DFT results

formula; space group; case; method; formation energy with Fermi level in mid gap [eV]
BaCu2Se2; Pnma; Ni on Cu's site, site 4c at 0.08 0.25 0.46, in the growth that favours it most; r2SCAN with HSE06 band edges; 0.74